formula  space group  method  result
Pd9Si2  Pnma  r²SCAN  average Pd Bader charge -0.23 e; average Si Bader charge 1.06 e
AsBr5F6  C2/c, #15  r2SCAN+rVV10  average As Bader charge 3.26 e; average Br Bader charge 0.19 e; average F Bader charge -0.70 e
Co2Pt2Zr7  Imm2, #44  r²SCAN  average Zr Bader charge 1.21 e; average Co Bader charge -2.11 e; average Pt Bader charge -2.13 e
Cu2AlTeSe2  Cmc21  r²SCAN  average Cu Bader charge 0.43 e; average Al Bader charge 2.08 e; average Te Bader charge -1.02 e; average Se Bader charge -0.96 e
CuMgSn  P-62m, #189  r²SCAN  average Mg Bader charge 1.57 e; average Cu Bader charge -0.93 e; average Sn Bader charge -0.64 e
ZnMoO4·H2O  C2/c  r²SCAN  average Zn Bader charge 1.46 e; average Mo Bader charge 2.73 e; average O Bader charge -1.09 e; average H Bader charge 0.64 e
AgPbOBr  P4/nmm  r2SCAN+rVV10  average Ag Bader charge 0.50 e; average Pb Bader charge 1.24 e; average O Bader charge -1.22 e; average Br Bader charge -0.52 e
BiO14P4Ta  P2_1/c, #14  r²SCAN  average Bi Bader charge 2.27 e; average Ta Bader charge 3.19 e; average P Bader charge 3.92 e; average O Bader charge -1.51 e
MoS3SeW  P3m1, #156  r2SCAN+rVV10  average W Bader charge 1.47 e; average Mo Bader charge 1.17 e; average Se Bader charge -0.50 e; average S Bader charge -0.71 e
FrLuSe2  R-3m  r2SCAN+rVV10  average Fr Bader charge 0.78 e; average Lu Bader charge 1.94 e; average Se Bader charge -1.36 e
Ac2FeInO6  C2/m, #12  r2SCAN+U  average Fe Bader charge 1.92 e; average In Bader charge 1.92 e; average Ac Bader charge 2.27 e; average O Bader charge -1.40 e
Ta3VCr8  P3m1  r²SCAN  average Ta Bader charge 0.71 e; average V Bader charge 0.88 e; average Cr Bader charge -0.37 e
Ca2IrNi3Sb4  P-4m2, #115  r²SCAN  average Ca Bader charge 1.43 e; average Ni Bader charge -0.37 e; average Ir Bader charge -1.11 e; average Sb Bader charge -0.16 e
CuNiPt6  P4/mmm, #123  r²SCAN  average Ni Bader charge 0.58 e; average Pt Bader charge -0.18 e; average Cu Bader charge 0.49 e
C9H8MnO6  P2_1, #4  r2SCAN+rVV10  average Mn Bader charge 1.61 e; average H Bader charge 0.22 e; average C Bader charge 0.47 e; average O Bader charge -1.27 e
PbSiTe3  C2/m, #12  r2SCAN+rVV10  average Pb Bader charge 0.75 e; average Si Bader charge 0.89 e; average Te Bader charge -0.55 e